r2SCAN+rVV10 run on RbSb (P212121) finished: hole effective mass along the a axis = 0.42 mₑ, m*h,∥c = 3.3 mₑ, effective mass of holes in the b direction = 3.6 mₑ
r²SCAN run on Y3SbO3 (C2/m, no. 12) finished: effective mass of holes in the b direction = 0.12 mₑ, effective mass of holes in a direction inclined at 14° to [101] = 2.3 mₑ, effective mass of holes in a direction inclined at 7° to [10−1] = 8.0 mₑ